With r2SCAN+rVV10, we obtain for monoclinic C5H7Br3N2 (space group P21/c, no. 14) a calculated band gap of 4.3 eV.
With DFT-LDA, we obtain for rocksalt magnesium selenide a static k value of 17.
With r2SCAN meta-GGA, we obtain for the (111) face of cubic Rh2Zr2O7 (rhodium zirconium oxide) (space group Fd-3m, no. 227) (remark: may be polar) a surface energy of 1.2 J/m2.
With r2SCAN meta-GGA, we obtain for tetragonal intermetallic PdAu2Bi (space group P4/mmm, no. 123) an unscreened plasma frequency of 6.15 eV, an rms band velocity at the Fermi level of 9.00 ×10⁵ m/s, an interconnect figure of merit ρλ of 12.2 ×10⁻¹⁶ Ω m², a minimum plasma frequency of 5.65 eV, a maximum Drude plasma frequency of 7.05 eV and a ρ0λ along the best axis of 9.46 ×10⁻¹⁶ Ω m².
Calculations on monoclinic Ca3La2Ir3O14 (calcium lanthanum iridium oxide) (space group C2/m, no. 12) with r2SCAN meta-GGA (remark: has imaginary modes; may be too low, without LO-TO splitting) yield a max. phonon frequency of 746 cm-1.
With r2SCAN meta-GGA, we obtain for a (110)-oriented triclinic CaGe2O5 surface (space group P-1, no. 2) a surface energy of 0.7 J/m2.
Calculations on cubic intermetallic TaIr7 (space group Fm-3m, no. 225) with r2SCAN meta-GGA yield an average vibrational frequency of the tantalum atoms of 142 cm-1 and an average vibrational frequency of the iridium atoms of 142 cm-1.
Calculations on AgCuSnTe3 (space group P21/m) with HISS yield an electronic DOS in a window of about ±0.4 eV centered on the Fermi energy of 0.394 states/eV per atom.